Within HSE06 + SOC, YbMg2Sb2 (P-3m1, No. 164) is found to have an a-axis electrical conductivity per relaxation time σ/τ of the undoped material at 600 K of 0.010 ×10¹⁸ per Ω m s, an a-axis electrical conductivity per relaxation time σ/τ of the undoped material at 900 K of 0.22 ×10¹⁸ per Ω m s, an undoped conductivity σ along lattice vector c divided by scattering time τ at 600 K of 0.0060 ×10¹⁸ per Ω m s and an undoped conductivity σ along lattice vector c divided by scattering time τ at 900 K of 0.078 ×10¹⁸ per Ω m s.